Simulation summary

BaSrBiSbO6 [P-1] was studied in r2SCAN, where its static k value equals 28.0. Within r2SCAN, orthorhombic BaY2ZnO5 [Pnma] is found to have a static k value of 19.3. Experiment gives it a static permittivity of 15.4 (ceramic, at 10 GHz). orthorhombic Mg2AsN3 [Cmc21] was studied in r2SCAN, where its static k value equals 8.7. monoclinic ordered Al0.5Ga0.5VO4 [Cm] was studied in PBEsol, where its static k value equals 31.1. orthorhombic Tl2AlF5 [Cmcm] was studied in r2SCAN, where its static k value equals 19.6. stibnite Sb2S3 was studied in r2SCAN, where its static k value equals 59.9. As measured, Sb2S3 (Pnma) has a static permittivity of 180 (stibnite, along c, 298 K, at 1 kHz). Within r2SCAN, cubic LaAlO3 is found to have a static k value of 32.0. When LaAlO3 (phase not stated) is measured, the static permittivity is 25 (approximate). RbPbH2 [C2] was studied in r2SCAN, where its static k value equals 5.8. Within r²SCAN and r²SCAN+rVV10, hexagonal CsCdBr3 is found to have a static k value of 8.1. Within r²SCAN and r²SCAN+rVV10, orthorhombic GeSe2 [Ibam] is found to have a static k value of 7.4. orthorhombic InS [Pnnm] ((001) in-plane biaxial strain of +1%) was studied in r²SCAN+D3(BJ), where its static k value equals 14.9. tetragonal Li2CN2 [I4/mmm] was studied in PBEsol, where its static k value equals 5.1. Within r²SCAN+D4, BaHOBr [P3m1] is found to have a static k value of 9.1. Within r2SCAN, tetragonal ordered Mg0.6Zn0.4Se [I-4m2] (uniaxial strain ∥ [110]: +1%) is found to have a static k value of 7.8. tetragonal BaLa2PtO5 [P4/mbm] was studied in r2SCAN, where its static k value equals 29.6. CuBiW2O8 [P1] (+1% biaxial strain in the (001) plane) was studied in PBEsol, where its static k value equals 40.9.